Simulation summary

When Mn2Fe3GaS8 (space group R-3m) is calculated with r²SCAN (remark: doubtful: the cell isn't fully relaxed), the total magnetic moment per atom is 0.93 Bohr magnetons per atom.